Calculated properties

Task: estimate the r²SCAN result for CaAlTeO6 (P-31c) (remark: metallic, and in good metals electrons carry most of the heat).
Answer: B/G 2.25, longitudinal sound velocity 6.39 km s⁻¹, speed of sound (transverse waves) 3.38 km s⁻¹, v$_m$ 3.78 km s⁻¹, θ$_D$ 487 K and glass limit of κ$_{lat}$ 1.4 W/mK

Task: estimate the vdW-DF-C09 result for rhombohedral C$_4$Cl$_3$CoO$_4$Pb (R3).
Answer: cell volume per atom 18.1 Å3/atom